{"formula": "Mg5Rb2As4", "sg": "Cmcm", "case": "interstitial arsenic (As_{i})", "xc": "r2SCAN+rVV10 with HSE06 band edges", "ε(0/-1) − Ev [eV]": 1.24, "Ec − ε(0/-1) [eV]": 0.87}
{"formula": "Ga5InP4As2", "sg": "Cm", "case": "neutral missing gallium atom (VGa) (site 3 of 5), 36-atom cell, from the pure elements", "xc": "DFT (r2SCAN)", "formation enthalpy [eV]": 4.1}
{"formula": "Mn3O5B", "sg": "P2/m", "xc": "r2SCAN+U", "net magnetic moment μ [Bohr magnetons per atom]": 0.0}
{"formula": "AlTaTi2C2", "sg": "P3m1", "xc": "MACE-MPA-0 (machine-learned potential)", "G_Hill [GPa]": 118.4, "E_VRH [GPa]": 288.9, "C11 [GPa]": 379.6, "C12 [GPa]": 116.6, "C13 [GPa]": 85.02, "C33 [GPa]": 253.1}
{"formula": "Ca3BO3As", "sg": "P6_3/mmc", "xc": "r2SCAN shifted to the HSE06 gap", "refractive index at 589 nm (E ⊥ c)": 2.45, "refractive index for 589 nm light polarised parallel to the c-axis": 2.27}
{"formula": "MgCdTe2", "sg": "P4/mmm", "xc": "PET-OMAD-S (machine-learned potential)", "volume per atom [Å3/atom]": 26}
{"formula": "AlCr8Ta3", "sg": "P3m1", "xc": "revTPSS", "volumetric mass density [g cm⁻³]": 10.29, "DOS at EF [per eV per atom]": 0.57}
{"formula": "Ga2Fe6Nb3Zr", "sg": "P3m1", "xc": "DFT (r2SCAN)", "calculated band gap [eV]": 0.0}
{"formula": "amorphous In2O3", "case": "Se on In's site, mean over sites", "xc": "hybrid DFT (HSE06)", "remark": "this method missed its lab check; a learned potential made the glass", "ε_vert(+2→+1) − E_VBM [eV]": 1.65, "vertical charge transition level below the CBM, charge +2 to +1 [eV]": 0.45, "ε_vert(0→+1) − E_VBM [eV]": 0.53, "vertical charge transition level below the CBM, charge 0 to +1 [eV]": 1.58}
{"formula": "MgCd2Te3", "sg": "Cc", "xc": "r2SCAN + spin-orbit coupling", "intrinsic conductivity normalised by the relaxation time τ at 900 K [×10¹⁸ per Ω m s]": 0.00026}
{"formula": "PaAg2Rb2Se4", "sg": "C2/m", "xc": "r2SCAN+rVV10", "⟨q_Bader⟩(Rb) [e]": 0.80, "⟨q_Bader⟩(Ag) [e]": 0.21, "⟨q_Bader⟩(Pa) [e]": 2.09, "⟨q_Bader⟩(Se) [e]": -1.03}
{"formula": "Mg6SeS5", "sg": "C2/m", "case": "interstitial magnesium (Mg_{i})", "xc": "r2SCAN with HSE06 band edges", "remark": "further charges may be stable", "emission bandwidth at 300 K for hole capture by a center of charge +1 [eV]": 0.53}
{"formula": "PdC10N2H10Cl4", "sg": "C2/m", "xc": "r2SCAN+rVV10 shifted to the HSE06 gap", "zero-frequency electronic refractive index": 1.93, "ε_inf": 3.74, "n at 589 nm": 2.02, "birefringence in the long-wavelength limit": 0.450, "birefringence at a wavelength of 589 nm": 0.532, "photon energy hν at the 1 per micron onset of direct absorption [eV]": 2.56}
{"formula": "Rh2BaGe2", "sg": "I4/mmm", "case": "negative charge carriers (e⁻)", "xc": "HSE06 + spin-orbit coupling", "thermopower at 300 K for a doping level of 1e+18 cm⁻³ [uV/K]": 1, "thermopower at 300 K for a doping level of 1e+19 cm⁻³ [uV/K]": 1, "thermopower at 300 K for a doping level of 1e+20 cm⁻³ [uV/K]": 1, "thermopower at 300 K for a doping level of 1e+21 cm⁻³ [uV/K]": 0}
{"formula": "AuBa2S3", "sg": "C2/m", "case": "bismuth replacing gold (BiAu), 1 in 5", "xc": "DFT (r2SCAN)", "DOS within ~0.4 eV of EF [states/eV per atom]": 0.108}
{"formula": "TiSrBaSe4", "sg": "P2_1/m", "case": "(001) face, Ba termination above Se, from the bulk band edges", "xc": "r2SCAN+rVV10", "surface ionization potential [eV]": 4.0}
{"formula": "RuTiWTa", "sg": "F-43m", "case": "on the lattice of TaWMoRu", "xc": "DFT (LDA)", "lowest zone-center optical phonon frequency (negative if imaginary) [1/cm]": 157.9}
{"formula": "Ag2HBr4", "sg": "P-1", "xc": "r2SCAN+rVV10", "formation energy [eV atom⁻¹]": -0.3}
{"formula": "PdCuSc2", "sg": "Fm-3m", "case": "on the lattice of Sc2PtPd", "xc": "hybrid DFT (HSE06)", "lowest zone-center optical phonon frequency (negative if imaginary) [1/cm]": 74.74}
{"formula": "MnGe6Se8", "sg": "R-3", "xc": "r2SCAN+rVV10", "formation energy [eV atom⁻¹]": -0.2}
{"formula": "L12 InPt3", "case": "tantalum replacing indium (TaIn), 1 in 8", "xc": "hybrid DFT (HSE06)", "ΔE_sub [eV]": -2.4}
{"formula": "SnTi3Hf3", "sg": "P6_3/m", "xc": "DFT (r2SCAN)", "DOS(EF) (with SOC) [per eV per atom]": 0.78}
{"formula": "Ti6Al2O", "sg": "P-3m1", "xc": "MACE-MPA-0 (machine-learned potential)", "remark": "doubtful: the cell is unstable against strain in DFT", "C44 [GPa]": 81.48, "Poisson's ratio νH in the Hill approximation": 0.298, "longitudinal wave speed cL in a polycrystal [km/s]": 7.589, "shear sound speed (polycrystalline) [km/s]": 4.069, "elastic Debye temperature θD [K]": 547.6}
{"formula": "chalcopyrite GaLiTe2", "sg": "I-42d", "case": "temperature: 300, mass of: Li, mass: 107.9", "xc": "Boltzmann equation in r2SCAN+rVV10, with Li's mass set to 107.9", "directionally averaged κL at 300 K from the r2SCAN phonon BTE with one element's mass altered [W m-1 K-1]": 2.68, "lattice thermal conductivity along the most conductive direction at 300 K (BTE, r2SCAN, atomic mass of one element changed) [W m-1 K-1]": 3.03, "lattice thermal conductivity along the least conductive direction at 300 K (BTE, r2SCAN, one element's atomic mass modified) [W m-1 K-1]": 2.51, "κL,max/κL,min at 300 K (r²SCAN, BTE, mass of one element modified)": 1.21, "isotopically pure average lattice thermal conductivity at 300 K (r2SCAN, BTE, one element's mass changed) [W m-1 K-1]": 2.74, "average phonon linewidth-to-frequency ratio at 300 K from the r2SCAN Boltzmann transport equation with the mass of one element modified [%]": 1.55}
{"formula": "AgSO3F", "sg": "P2_1", "xc": "DFT (r2SCAN)", "E_hull [meV atom⁻¹]": 0.0, "cohesive energy per atom [eV atom⁻¹]": 3.83, "volumetric mass density [g cm⁻³]": 4.11}
{"formula": "MgC2S2O6F6", "sg": "R-3", "xc": "r2SCAN+rVV10", "⟨q_Bader⟩(Mg) [e]": 1.80, "⟨q_Bader⟩(C) [e]": 1.90, "⟨q_Bader⟩(S) [e]": 3.48, "⟨q_Bader⟩(O) [e]": -1.43, "⟨q_Bader⟩(F) [e]": -0.66}
{"formula": "CrIn2F6", "sg": "P-1", "xc": "r2SCAN+U", "volume per atom [Å3/atom]": 15}
{"formula": "PdZnMgO4", "sg": "Imma", "xc": "DFT (r2SCAN)", "electric field gradient (EFG) Vzz at magnesium nuclei [×10²¹ V/m²]": 1.56, "ηQ(Mg)": 0.15, "magnitude of the Mg quadrupole coupling constant [MHz]": 7.51, "highest ν_NQR(Mg) [MHz]": 2.24, "electric field gradient (EFG) Vzz at zinc nuclei [×10²¹ V/m²]": -5.31, "ηQ(Zn)": 0.37}
{"formula": "Gd2AlGe2", "sg": "C2/c", "case": "(100) surface, ending in half a plane of Al over Ge", "xc": "DFT (r2SCAN)", "sphere-integrated magnetisation of the outermost gadolinium atoms [μ_B]": 7.19}
{"formula": "Bi(0001)/PbWO4(001) (scheelite structure) stack", "xc": "r2SCAN+rVV10", "remark": "this method failed a lab check: a work of adhesion's change between two substrates", "interface separation energy [J/m^2]": 0.32, "work of adhesion (limited to the metal's work of cohesion) [J/m^2]": 0.32}
{"formula": "CuK2Cl2F2", "sg": "Cmce", "xc": "DFT (r2SCAN)", "average electron effective mass [m0]": 8.50}
{"formula": "SiSe", "sg": "Cmc2_1", "xc": "r2SCAN+rVV10", "Si 3p orbital occupancy per atom": 2.5, "Se 4p orbital occupancy per atom": 4.4, "normalized first moment of the occupied Se 4p projected density of states about the VBM [eV]": -3.46}